DFT results

68.4SiO2-19.1B2O3-12.5P2O5 glass (mol%)
functional: r2SCAN+rVV10
remark: a learned potential made the glass
300 K min. thermal conductivity (Cahill-Pohl): 1.0 W/mK
high-T Cahill-Watson-Pohl minimum thermal conductivity: 1.1 W/mK
longitudinal acoustic (LA) sound velocity vLA: 5.30 km/s
transverse sound speed cT: 3.19 km/s

C12H9FN2O in Cc
functional: r2SCAN+rVV10
density-of-states mass of conduction electrons: 13 m0
effective density of states at the conduction band edge at 300 K: 1.2e+21 cm⁻³
ΔE to next CB: 0.00 eV
effective mass of holes: 16 m0
m*_DOS,h: 13 m0
Nv at 300 K: 1.1e+21 cm⁻³

Cr12FeRu2 in I4/m
functional: PET-OMat-S (machine-learned potential)
B0: 217 GPa

CoLaSb2 in P4/nmm
functional: r2SCAN meta-GGA
heat of formation: -0.7 eV per atom

WSF4 in Pca21
functional: r2SCAN+U+rVV10 shifted to the HSE06 gap
a-axis refractive index at 589 nm: 1.99
index of refraction along b at a wavelength of 589 nm: 1.76
index of refraction along c at a wavelength of 589 nm: 2.06

Ga4CdP4S in R3m
functional: r2SCAN meta-GGA
peak center of the strongest Raman line: 355 cm^-1
area percentage of the strongest Raman peak: 18
absolute Raman efficiency of the dominant peak: 180 ×10⁻⁹ per cm per sr
combined scattering efficiency of all Raman-active modes: 960 ×10⁻⁹ per cm per sr
average electronic dielectric constant: 8.62

TaLi7O6 in R3
functional: HSE06+BSE
exciton binding energy (lowest direct state): 1.913 eV
lowest bright exciton energy: 4.719 eV
n_BSE(589 nm): 1.953

C3H3IN2O3 in P21/m
functional: r2SCAN+D3(BJ)
lattice parameter a: 6.956 Å
lattice constant b: 6.494 Å
c lattice constant: 7.194 Å
crystallographic density Dx: 2.590 g/cm^3
mean NN distance: 1.288 Å
lattice parameter β (conventional cell): 107.3 °